Simulation summary

## Nb3 S6 Y1 [P63/mcm], hole carriers
HSE06+SOC results
thermopower at 900 K for a doping level of 1e+18 cm⁻³: 421 μV K⁻¹
thermopower at 900 K for a doping level of 1e+19 cm⁻³: 399 μV K⁻¹
thermopower at 900 K for a doping level of 1e+20 cm⁻³: 222 μV K⁻¹
thermopower at 900 K for a doping level of 1e+21 cm⁻³: 101 μV K⁻¹

## Al3 Cu2 Pd1 Y3 [P-62m]
r2SCAN results
width of the photon-energy range with hyperbolic dispersion: 0.00 eV
mean imaginary part of the interband dielectric function from 800 to 2500 nm: 27

## Ba1 O1 Sn1 Sr2 [P4/mmm]
r2SCAN+rVV10 results
G-modulus: 35.5 GPa
modulus of elasticity: 85.2 GPa
Poisson's ratio: 0.20
theoretical density: 5.17 g/cm3
bulk modulus under hydrostatic loading: 47.3 GPa
Ranganathan–Ostoja-Starzewski anisotropy index: 0.18

## type-IV clathrate Si [P6/mmm]
r2SCAN results
enthalpy of formation: 0.1 eV/atom

## La5Ag [P4/mmm], +1% biaxial strain in the (110) plane
HSE06 results
DOS within ~0.2 eV of EF: 1.390 states/eV per atom
ΔE vs. the undeformed cell: 0.908 meV atom⁻¹
mean in-plane stress σ∥ (positive = tensile): 0.352 GPa

## iridium(III) sulfide [R-3c], 300 K
r2SCAN results
median heat-carrier MFP: 140 nm
median speed of heat-carrying phonons: 2.7 km/s
median lifetime of heat-carrying phonons: 50 ps

## SrAl2Te2Se2 [Pnc2]
PBEsol results
calculated minimum direct energy gap: 2.137 eV

## Fe6 Ir1 Pt1 [P4/mmm]
r2SCAN results
interband ε2 at 3 eV: 15
interband ε2 at 5 eV: 6.9

## Cu2 Pd1 Zr1 [Pmmn]
r2SCAN results
real part of the dielectric function at 633 nm: 5.0
ε″(633 nm): 18

## Al1 H6 Na1 Rb2 [Fm-3m]
r2SCAN results
V/N: 14 Å3/atom

## Cr2 N5 Nb2 Ru1 [Imm2]
MACE-MPA-0 (machine-learned potential) results
lowest q = 0 optical phonon frequency ν_opt (minus sign if imaginary): -69.53 cm⁻¹

## P63/mmc Mg(0001) on Im-3m V(111)
r2SCAN+rVV10 results
interface separation energy: 2.44 J/m2
d_min (film–substrate): 2.71 angstrom
contact potential difference: -0.0393 eV

## Au1 Ge3 Pt1 [C2/m]
r2SCAN results
V/N: 19 Å3/atom

## Ni3Pd2 [R-3m]
r2SCAN results
theoretical density: 10.23 g/cm3
decomposition energy (negative if stable): 78 meV atom⁻¹
E_coh: 4.35 eV/atom
electronic density of states at the Fermi level N(EF): 0.86 per eV per atom

## Ag2 B1 Ga1 S2 Se2 [C2]
HSE06 results
V/N: 20 Å3/atom

## Ag2 Br2 Cd1 S1 [Cmc21]
r2SCAN+rVV10 shifted to the HSE06 gap results
refractive index na at 589 nm: 2.41
index of refraction along b at a wavelength of 589 nm: 2.37
refractive index along the c axis at 589 nm: 2.27